We ran r2SCAN+rVV10 on PtK₂As₂ in No. 63 and found that its 50 K vibrational entropy is 39.5 J/(mol K), its 100 K vibrational entropy is 93.5 J/(mol K), its 200 K vibrational entropy is 167.5 J/(mol K), its 298 K vibrational entropy is 215.0 J/(mol K), its 600 K vibrational entropy is 300.5 J/(mol K) and its 1000 K vibrational entropy is 363.5 J/(mol K).
When Sc4Ag2ZnIn in R-3m is calculated with r2SCAN, the hull distance is 17 meV/atom, the cohesion energy is 3.59 eV atom⁻¹, the N(E_F) is 0.66 per eV per atom, the unrenormalised electronic heat capacity coefficient is 12.48 mJ/(mol K²) and the mass per unit volume is 5.90 g/cm^3.
When Cd₃Nb in No. 221 is calculated with PBEsol+DMFT, the Sommerfeld coefficient is 4.836 mJ/(mol K²).
When Cu3V4Se8 in Cm is calculated with r2SCAN, the hull distance is 72 meV/atom, the cohesion energy is 4.10 eV atom⁻¹, the N(E_F) is 0.20 per eV per atom, the unrenormalised electronic heat capacity coefficient is 7.2 mJ/(mol K²) and the mass per unit volume is 5.79 g/cm^3.
When MnCu₃Se₂S₂ in No. 5 is calculated with r2SCAN, the 50 K vibrational entropy is 43.2 J/(mol K), the 100 K vibrational entropy is 108.0 J/(mol K), the 200 K vibrational entropy is 212.0 J/(mol K), the 298 K vibrational entropy is 284.0 J/(mol K), the 600 K vibrational entropy is 418.4 J/(mol K) and the 1000 K vibrational entropy is 519.2 J/(mol K).
When K2PtS2 in Immm is calculated with r2SCAN, the 50 K vibrational entropy is 22.0 J/(mol K), the 100 K vibrational entropy is 64.0 J/(mol K), the 200 K vibrational entropy is 130.0 J/(mol K), the 298 K vibrational entropy is 175.0 J/(mol K), the 600 K vibrational entropy is 259.0 J/(mol K) and the 1000 K vibrational entropy is 322.0 J/(mol K).
When In₄Au₅Ni in No. 12 is calculated with r2SCAN, the hull distance is 24 meV/atom, the cohesion energy is 3.34 eV atom⁻¹, the N(E_F) is 0.38 per eV per atom, the unrenormalised electronic heat capacity coefficient is 9.0 mJ/(mol K²), the mass per unit volume is 12.22 g/cm^3 and the formation energy E_f calculated with spin–orbit coupling (SOC) is -0.206 eV atom⁻¹.
When Ni₄Pd₂Co in No. 160 is calculated with PBEsol+DMFT, the Sommerfeld coefficient is 145.32 mJ/(mol K²).